Computed values

According to r2SCAN+rVV10, magnesium gallium sulfide (No. 166) has an isochoric specific heat at 298 K of 0.528 J/(g K). According to r2SCAN+rVV10, KSbSeS (P-1) has an isochoric specific heat at 298 K of 0.350 J/(g K).